Simulation summary

Calculations on orthorhombic Na2CuAs [Cmcm] with r2SCAN shifted to the HSE06 gap yield a static index of refraction (electronic only) of 2.98, a high-frequency relative permittivity of 8.87, a Δn(λ → ∞) of 0.832, a birefringence at 589 nm of 1.636 and a threshold energy for direct absorption of 1 per micrometer of 1.63 eV.
With r2SCAN shifted to the HSE06 gap, we obtain for Pr3(BO3)2Cl3 [P63/m] a static index of refraction (electronic only) of 1.90, a high-frequency relative permittivity of 3.61, a 589 nm refractive index of 1.93, a Δn(λ → ∞) of 0.043, a birefringence at 589 nm of 0.045 and an Abbe number Vd of 46.
Calculations on FeTi3V2(PO4)6 [R3] with r2SCAN+U shifted to the HSE06 gap yield a static index of refraction (electronic only) of 2.00, a high-frequency relative permittivity of 4.00, a 589 nm refractive index of 1.72, a Δn(λ → ∞) of 0.294, a birefringence at 589 nm of 0.352 and a threshold energy for direct absorption of 1 per micrometer of 1.10 eV.
With r2SCAN shifted to the HSE06 gap, we obtain for monoclinic Na2NdDyS4 [P2/m] a static index of refraction (electronic only) of 2.23, a high-frequency relative permittivity of 4.98, a 589 nm refractive index of 2.35, a Δn(λ → ∞) of 0.123, a birefringence at 589 nm of 0.154 and an Abbe number Vd of 14.
Calculations on monoclinic MgNiI4 [P2/m] with r2SCAN+U+rVV10 shifted to the HSE06 gap yield a static index of refraction (electronic only) of 2.19, a high-frequency relative permittivity of 4.82, a 589 nm refractive index of 2.32, a Δn(λ → ∞) of 0.072, a birefringence at 589 nm of 0.105 and a threshold energy for direct absorption of 1 per micrometer of 2.84 eV.
Calculations on monoclinic RbK3Cd2Pb2 [Pm] with r2SCAN shifted to the HSE06 gap with spin–orbit coupling yield a static index of refraction (electronic only) of 3.72, a high-frequency relative permittivity of 13.9, a 589 nm refractive index of 3.15, a Δn(λ → ∞) of 0.894, a birefringence at 589 nm of 1.465 and a threshold energy for direct absorption of 1 per micrometer of 0.60 eV.
Calculations on SrBe2F6 [C2/c] with r2SCAN shifted to the HSE06 gap yield a static index of refraction (electronic only) of 1.42, a high-frequency relative permittivity of 2.00, a 589 nm refractive index of 1.42, a Δn(λ → ∞) of 0.004, a birefringence at 589 nm of 0.004 and an Abbe number Vd of 130.
With r2SCAN+rVV10 shifted to the HSE06 gap, we obtain for monoclinic C5H4O2S3 [P21/c] a static index of refraction (electronic only) of 2.02, a high-frequency relative permittivity of 4.08, a 589 nm refractive index of 2.21, a Δn(λ → ∞) of 0.108, a birefringence at 589 nm of 0.252 and a threshold energy for direct absorption of 1 per micrometer of 2.57 eV.